DFT results

[r2SCAN+rVV10] I4/mmm NbGa3(001) on P63/mmc Ta3AlC2(0001): work of separation = 4.66 J/m², shortest distance across = 2.62 Å, contact potential = -0.681 eV